Simulation summary

| Formula | Space group | System | Theory | Result |
|---|---|---|---|---|
| tetragonal Fe1 K2 O7 P2 | No. 113 | neutral Vac_{Fe}, iron chemical potential at its upper limit | r2SCAN+U | ΔM_tot 6 Bohr magnetons |
| trigonal Ge5 Se5 Sn1 Te1 | No. 156 | - | hybrid DFT (HSE06) | a-axis length 4.014 Å; lattice parameter c 21.26 Å; crystal density 5.623 g cm⁻³; mean nearest-neighbour distance 2.702 Å; distance from selenium to the closest atom in its first coordination shell 2.656 Å; longest Se–neighbour distance in the first coordination sphere 3.121 Å |